Calculated properties

Sr2CaNpO6 [P21/c, #14] | r2SCAN+U | absolute value of the nuclear quadrupole coupling constant of calcium: 0.659 MHz | max. NQR freq. (Ca): 0.128 MHz
BaMg2Bi2 (0001) deposited on Rb2Se (111) | r2SCAN+rVV10 | work per unit area to separate the interface into two free surfaces: 0.46 J/m^2 | minimum interfacial distance: 2.57 Å | interface dipole potential step ΔV: 2.22 eV
Zr3Mn2Ni4 [P-1, #2] | r²SCAN | magnetization M: 0.58 μB/atom
MgTl2O2 [R-3m, #166] | DFT-LDA | volume per atom: 15.8 A^3/atom
Cs2Pt(CN)4Br2 [C2/c] | r2SCAN shifted to the HSE06 gap | static index of refraction (electronic only): 1.77 | high-frequency dielectric constant: 3.15 | n at 589 nm: 1.82 | static electronic birefringence: 0.118 | double refraction for 589 nm light: 0.160 | Abbe no.: 21
Ca2ZnO3 [Immm, #71], mobile electrons | r2SCAN + spin-orbit coupling | maximum PF/τ at 300 K: 2.5 ×10¹⁰ W/(m K² s) | maximum PF/τ at 600 K: 7.0 ×10¹⁰ W/(m K² s) | maximum PF/τ at 900 K: 13 ×10¹⁰ W/(m K² s)
PtCu2Au [Fm-3m, #225] | r²SCAN | plasma frequency ω_p: 6.57 eV | rms band velocity at the Fermi level: 8.41 ×10⁵ m/s | λ × ρ_0: 10.3 ×10⁻¹⁶ Ω m²
Rb6AuI3Br2 [C2/m, #12] | r2SCAN+rVV10 | Rb rms displacement from equilibrium along a, ⟨u_a²⟩^(1/2), at 298 K: 0.184 Å | rms vibrational amplitude of Rb in the b direction at 298 K: 0.183 Å | rms displacement of Rb along c at 298 K: 0.184 Å | Au rms displacement from equilibrium along a, ⟨u_a²⟩^(1/2), at 298 K: 0.200 Å | rms vibrational amplitude of Au in the b direction at 298 K: 0.200 Å | rms displacement of Au along c at 298 K: 0.200 Å
Li2Mg2NiRhIn2 [P-4m2, #115] | r²SCAN | 450 nm reflectance: 44 % | 550 nm reflectance: 56 % | 633 nm reflectance: 64 % | 650 nm reflectance: 65 %
Na2YAgI6 [R3, #146], neutral O interstitial (O_i), vs. pure elements, 30 atoms/cell | HSE (remark: doubtful: it includes the strain energy of another functional's geometry) | energy of formation: -0.35 eV
Pt8B3C [P4/mmm, #123] | r²SCAN | lowest optical-branch frequency at the BZ center (negative for an imaginary mode): -202.0 cm-1
LiHo3Ge2O8F2 [C2/c, #15], vacant Li site (VLi), under the most favorable growth conditions for the defect | r2SCAN with HSE06 band edges (remark: further charges may be stable) | formation energy (charge +1, Fermi level at VBM): 2.75 eV | formation energy (charge 0, Fermi level at VBM): 2.04 eV | formation energy (charge -1, Fermi level at VBM): 3.64 eV
Sr2Zn3AlSi4 [P-4m2, #115] | r²SCAN | imaginary part of the dielectric constant due to interband transitions at 0.5 eV: 12 | imaginary part of the dielectric constant due to interband transitions at 0.75 eV: 16 | imaginary part of the dielectric constant due to interband transitions at 1 eV: 18 | imaginary part of the dielectric constant due to interband transitions at 1.25 eV: 14 | imaginary part of the dielectric constant due to interband transitions at 1.5 eV: 14 | imaginary part of the dielectric constant due to interband transitions at 2 eV: 15
CdSnZn2Te4 [C2/m] | HSE | lowest optical-branch frequency at the BZ center (negative for an imaginary mode): 21.67 cm-1
Sr2GdCu2GaO7 [Ima2, #46] | r²SCAN | average electron effective mass: 1.00 mₑ
AsSb [P63/mmc, #194] | r2SCAN+D3(BJ) | formation energy from the elements: 0.16 eV per atom
EuBeH4 [Pnma, #62] | r²SCAN | volume per atom: 9.8 A^3/atom
AgScTe2O8 [Cmmm] | r²SCAN | average phonon frequency of the Ag atoms: 111 cm-1 | average phonon frequency of the Sc atoms: 244 cm-1 | average phonon frequency of the Te atoms: 233 cm-1 | average phonon frequency of the O atoms: 418 cm-1
ZrNb3Os [R3m, #160] | r²SCAN | electronic density of states near the Fermi level (within about 0.2 eV): 0.887 states/eV per atom
Ca4Bi2O9 [P-3c1, #165] | r²SCAN | bulk modulus: 110 GPa
InAl4N2P3 [I-4m2, #119] | MACE-MPA-0 (machine-learned potential) | bulk modulus: 108 GPa
CuGaTeSe [R3m, #160] | r2SCAN+rVV10 | vibrational contribution to the free energy at 50 K: 24 meV atom⁻¹ | vibrational contribution to the free energy at 100 K: 19 meV atom⁻¹ | vibrational contribution to the free energy at 298 K: -41 meV atom⁻¹ | vibrational contribution to the free energy at 600 K: -194 meV atom⁻¹ | vibrational contribution to the free energy at 1000 K: -457 meV atom⁻¹
KZnF3 (100) deposited on AgScO2 (01-12) | r2SCAN+rVV10 | work per unit area to separate the interface into two free surfaces: 1.00 J/m^2 | minimum interfacial distance: 1.94 Å | interface dipole potential step ΔV: -0.07 eV
TlInCl2(100) surface [P4mm, #99] | r2SCAN+rVV10 | γ_surf: 0.28 J/m^2